Computed values

| formula | space group | functional | remark | result |
|---|---|---|---|---|
| RbKLu2P2O | I4mm | r²SCAN | - | unit-cell volume (14 atoms) 347.2 Å³; volume per atom 24.80 Å³ |
| PbH4 | Cmcm | GGA-PBEsol | - | unit cell volume (20 atoms) 226.0 Å³; volume per atom 11.30 Å³ |
| Sc7InN8 | R-3m | GGA-PBE | - | unit cell volume (hexagonal axes) 562.6 Å³; number of formula units Z 3 |
| SnPN3 | Amm2 | GGA-PBE | - | unit cell volume (Z = 2) 141.1 Å³; volume per atom 14.11 Å³ |
| Nd4Fe3O12 | R-3 | r²SCAN+U | - | unit cell volume (hexagonal axes) 657.8 Å³; number of formula units Z 3; volume per atom 11.54 Å³ |
| TiCoRhBe | F-43m | r²SCAN | - | volume of the unit cell (Z = 4) 188.0 Å³ |
| InRuGa | Cmcm | r²SCAN | doubtful | unit cell volume (12 atoms) 197.1 Å³ |
| NbWSe3Te | P3m1 | vdW-DF | - | unit-cell volume (Z = 1) 153.2 Å³ |
| La4Rh4InPb | C2/m | GGA-PBEsol | - | unit cell volume (Z = 2) 460.2 Å³; volume per atom 23.01 Å³ |
| CsAgGe2Cl6 | P4/mmm | GGA-PBEsol | - | unit-cell volume 269.6 Å³; number of formula units Z 1 |
| AuAs3O8 | C2/m | r²SCAN+rVV10 | - | conventional cell volume (24 atoms) 334.7 Å³ |
| AlB2-type hafnium diboride | - | GGA-PBEsol | - | volume of the conventional unit cell (3 atoms) 29.20 Å³; volume per atom 9.732 Å³ |